Crystal & Symmetry & Theory & Result \\
\hline
Ni4Co2Si3 & Pnma & r²SCAN & unit-cell volume (Z = 4) 379.1 Å³ \\
SnTi4N2O & Amm2 & HSEsol & unit cell volume (16 atoms) 185.2 Å³ \\